InBiK2S4 in P2/c, start: r²SCAN | G0W0 from r2SCAN | minimum over k of E_c(k) − E_v(k) in r2SCAN-based G0W0: 3.31 eV | difference between the direct and fundamental band gaps (G0W0 from r2SCAN): 0.31 eV